DFT results

Mg2Ga2Te5 (P-3m1, trigonal) by r2SCAN+rVV10 => isochoric heat capacity C_V at T = 50 K 96.3 J/(mol K), isochoric heat capacity C_V at T = 100 K 162.9 J/(mol K), isochoric heat capacity C_V at T = 200 K 204.3 J/(mol K), isochoric heat capacity C_V at T = 298 K 215.1 J/(mol K), isochoric heat capacity C_V at T = 600 K 222.3 J/(mol K), isochoric heat capacity C_V at T = 1000 K 223.2 J/(mol K)